formula & space group & theory & result \\
\hline
TiIrRhPt & Pmmm & DFT-r2SCAN & conventional cell volume 57.41 Å³; number of atoms in the cell 4; volume per atom 14.35 Å³ \\
K$_2$HfCl$_2$Br$_4$ & C2/m & SevenNet-l3i5 (machine-learned potential) & unit cell volume (18 atoms) 613.6 Å³; volume per atom 34.09 Å³ \\
BaSrZr$_2$O$_6$ & I-42m & MACE-MPA-0 (machine-learned potential) & cell volume 298.2 Å³; number of atoms in the cell 20 \\
InGeS3 & P-31m & DFT-r2SCAN & unit-cell volume (10 atoms) 236.9 Å³ \\
RhPt & P4/mmm & DFT-r2SCAN & cell volume V 29.08 Å³; number of atoms in the cell 2 \\
Li$_2$AuGa & F-43m & DFT-r2SCAN & unit cell volume (16 atoms) 237.7 Å³; volume per atom 14.85 Å³ \\
K$_2$TaSbO$_6$ & P4/mmm & DFT (LDA) & cell volume V 123.4 Å³; number of atoms in the cell 10 \\
rhombohedral yttrium oxychloride & - & HSE06+D3 & conventional cell volume (hexagonal axes, Z = 6) 335.3 Å³ \\
ZrGeO$_4$ (zirconium germanate) & Cmmm & DFT-r2SCAN & conventional cell volume 134.0 Å³; number of atoms in the cell 12 \\
ordered PbGe$_{0.5}$Si$_{4.5}$ & P3m1 & DFT-PBEsol & unit cell volume 274.1 Å³; number of atoms in the cell 12; volume per atom 22.84 Å³ \\
CoSi$_2$ (cobalt disilicide) & Pnnm & OFR2 & volume of the unit cell 78.55 Å³; number of atoms in the cell 6; volume per atom 13.09 Å³ \\
MgBeZn$_3$Se$_5$ & Imm2 & PET-MAD-S 1.6 (machine-learned potential) & volume of the conventional unit cell (Z = 2) 444.2 Å³ \\